Computed values

At the SevenNet-0 (machine-learned potential) level, Ir5 Ta1 (Cmmm) shows a Hill shear modulus of 60.14 GPa, an isotropic Young's modulus in the Voigt–Reuss–Hill (VRH) scheme of 170.3 GPa, a ν (Hill average) of 0.416, a polycrystalline longitudinal elastic wave velocity v_l of 4.459 km s⁻¹, a polycrystalline shear wave velocity of 1.691 km s⁻¹ and a Debye temperature Θ_D from the average sound velocity of 231.4 K. According to r2SCAN+U, Ca2 Ge1 Mn1 O6 (P21/c) has an elastic modulus c11 of 334 GPa, an elastic modulus c12 of 121 GPa, an elastic modulus c13 of 137 GPa, an elastic modulus c22 of 324 GPa, an elastic modulus c23 of 119 GPa and an elastic modulus c33 of 337 GPa. At the DFT (r2SCAN) level, Ba1 O3 S1 (Pm) shows an electron Fröhlich coupling constant of 8.65 and a mean polar LO phonon energy of 39 meV. According to DFT (r2SCAN), Co2 Ir1 Pt1 Ti2 Zn2 (P-4m2) has a formation energy per atom of -0.60 eV/atom. At the DFT-PBEsol level, a (010) slab of C1 Fe2 (thickness ≈ 10 Å, Cr substituted for the outermost Fe) shows a work function of 4.59 eV. At the DFT-PBEsol level, the (010) facet of F1 Hf1 S2 Tl1 (P21/m) (film thickness 3.6 Å) shows a surface energy per unit area of 0.39 J/m². At the DD-RSH-CAM level, O vacancy in V2O5 (Cc) (site 4a at 0.52 0.16 0.02) (remark: further charges may be stable) shows a (+/2+) charge transition level below the CBM of 2.93 eV. According to r2SCAN+SOC, CB electrons in Au1 Cs1 Se3 (C2/c) has a maximum PF/τ at 300 K of 7.2 ×10¹⁰ W/(m K² s), a maximum PF/τ at 600 K of 21 ×10¹⁰ W/(m K² s) and a maximum PF/τ at 900 K of 33 ×10¹⁰ W/(m K² s).